Computed values

Within r2SCAN shifted to the HSE06 gap + SOC, C3H10I3NO3Pb [C2, No. 5] is found to have a long-wavelength limit of the optical refractive index n∞ of 2.10, a high-frequency dielectric constant of 4.43, a n at 589 nm of 2.47, a long-wavelength birefringence of 0.207, a birefringence at a wavelength of 589 nm of 0.752 and a direct-transition absorption onset at α = 1 × 10⁴ cm⁻¹ of 2.32 eV.
Within r2SCAN shifted to the HSE06 gap, BeZnSn2As4 [I-4, No. 82] is found to have a long-wavelength limit of the optical refractive index n∞ of 3.40, a high-frequency dielectric constant of 11.5, a n at 589 nm of 4.16, a long-wavelength birefringence of 0.087, a birefringence at a wavelength of 589 nm of 0.094 and a direct-transition absorption onset at α = 1 × 10⁴ cm⁻¹ of 1.25 eV.
Within r2SCAN+rVV10 shifted to the HSE06 gap, C6H4O2NCl [P-1, No. 2] is found to have a long-wavelength limit of the optical refractive index n∞ of 1.81, a high-frequency dielectric constant of 3.26, a n at 589 nm of 1.86, a long-wavelength birefringence of 0.540, a birefringence at a wavelength of 589 nm of 0.612 and an Abbe coefficient of 21.
LuTiO3 [Pnma] was studied in r2SCAN+U shifted to the HSE06 gap, where its long-wavelength limit of the optical refractive index n∞ equals 2.22, its high-frequency dielectric constant equals 4.95, its n at 589 nm equals 2.42, its long-wavelength birefringence equals 0.110, its birefringence at a wavelength of 589 nm equals 0.233 and its direct-transition absorption onset at α = 1 × 10⁴ cm⁻¹ equals 2.47 eV.
Ag2MgCl6 [P2_1/c, No. 14] was studied in r2SCAN+rVV10 shifted to the HSE06 gap, where its long-wavelength limit of the optical refractive index n∞ equals 2.92, its high-frequency dielectric constant equals 8.54, its long-wavelength birefringence equals 1.338, its birefringence at a wavelength of 589 nm equals 1.269 and its direct-transition absorption onset at α = 1 × 10⁴ cm⁻¹ equals 1.38 eV.
Within r2SCAN+rVV10 shifted to the HSE06 gap, C17H12ClNO2 [P-1, No. 2] is found to have a long-wavelength limit of the optical refractive index n∞ of 2.01, a high-frequency dielectric constant of 4.05, a n at 589 nm of 2.27, a long-wavelength birefringence of 0.805, a birefringence at a wavelength of 589 nm of 1.244 and a direct-transition absorption onset at α = 1 × 10⁴ cm⁻¹ of 2.48 eV.
Cs3SbF6 [R3, No. 146] was studied in r2SCAN shifted to the HSE06 gap, where its long-wavelength limit of the optical refractive index n∞ equals 1.57, its high-frequency dielectric constant equals 2.46, its n at 589 nm equals 1.59, its long-wavelength birefringence equals 0.018, its birefringence at a wavelength of 589 nm equals 0.020 and its Abbe coefficient equals 44.
Within r2SCAN shifted to the HSE06 gap, K2OsF6 [P-3m1, No. 164] is found to have a long-wavelength limit of the optical refractive index n∞ of 1.56, a high-frequency dielectric constant of 2.43, a n at 589 nm of 1.58, a long-wavelength birefringence of 0.031, a birefringence at a wavelength of 589 nm of 0.054 and a direct-transition absorption onset at α = 1 × 10⁴ cm⁻¹ of 2.33 eV.
Mn2O3F [Amm2] was studied in r2SCAN+U shifted to the HSE06 gap, where its long-wavelength limit of the optical refractive index n∞ equals 2.51, its high-frequency dielectric constant equals 6.28, its n at 589 nm equals 2.95, its long-wavelength birefringence equals 0.072, its birefringence at a wavelength of 589 nm equals 0.622 and its direct-transition absorption onset at α = 1 × 10⁴ cm⁻¹ equals 2.33 eV.
Within r2SCAN+rVV10 shifted to the HSE06 gap, Au2SeCl2 [P-1, No. 2] is found to have a long-wavelength limit of the optical refractive index n∞ of 3.68, a high-frequency dielectric constant of 13.5, a long-wavelength birefringence of 2.258, a birefringence at a wavelength of 589 nm of 0.790 and a direct-transition absorption onset at α = 1 × 10⁴ cm⁻¹ of 1.26 eV.
InTa3O9 [P2_1/m, No. 11] was studied in r2SCAN shifted to the HSE06 gap, where its long-wavelength limit of the optical refractive index n∞ equals 2.17, its high-frequency dielectric constant equals 4.70, its n at 589 nm equals 2.23, its long-wavelength birefringence equals 0.051, its birefringence at a wavelength of 589 nm equals 0.062 and its Abbe coefficient equals 27.
Within r2SCAN+U shifted to the HSE06 gap, K2UI5 [Pnma, No. 62] is found to have a long-wavelength limit of the optical refractive index n∞ of 1.98, a high-frequency dielectric constant of 3.91, a n at 589 nm of 2.06, a long-wavelength birefringence of 0.024, a birefringence at a wavelength of 589 nm of 0.036 and an Abbe coefficient of 15.
Ca3Ga2Cl8 [C2/m, No. 12] was studied in r2SCAN+rVV10 shifted to the HSE06 gap, where its long-wavelength limit of the optical refractive index n∞ equals 1.77, its high-frequency dielectric constant equals 3.12, its n at 589 nm equals 1.81, its long-wavelength birefringence equals 0.005, its birefringence at a wavelength of 589 nm equals 0.005 and its Abbe coefficient equals 26.
Ho2Cu(SO4)2(TeO3)2 [P-1, No. 2] was studied in r2SCAN shifted to the HSE06 gap, where its long-wavelength limit of the optical refractive index n∞ equals 1.78, its high-frequency dielectric constant equals 3.15, its n at 589 nm equals 1.79, its long-wavelength birefringence equals 0.086, its birefringence at a wavelength of 589 nm equals 0.094 and its Abbe coefficient equals 57.
Na2LiCrH6 [Fm-3m, No. 225] was studied in r2SCAN shifted to the HSE06 gap, where its long-wavelength limit of the optical refractive index n∞ equals 1.80, its high-frequency dielectric constant equals 3.22, its n at 589 nm equals 1.84, its Abbe coefficient equals 27, its direct-transition absorption onset at α = 1 × 10⁴ cm⁻¹ equals 5.24 eV and its calculated optical absorption onset relative to Eg equals 0.36 eV.
Within r2SCAN+U+rVV10 shifted to the HSE06 gap, TlMnInBr6 [P-31c, No. 163] is found to have a long-wavelength limit of the optical refractive index n∞ of 1.98, a high-frequency dielectric constant of 3.92, a n at 589 nm of 2.05, a long-wavelength birefringence of 0.001, a birefringence at a wavelength of 589 nm of 0.001 and an Abbe coefficient of 17.